Computed values

GGA-PBEsol run on NiRu₂HfSi₄ (Pm), under uniaxial strain of -0.5% in the [001] direction finished: cell volume per atom = 14.1 Å^3/atom
r²SCAN run on CoCa₂LiN₂ (Pmmm) finished: calculated density = 3.15 g/cc, atomization energy per atom = 4.09 eV atom⁻¹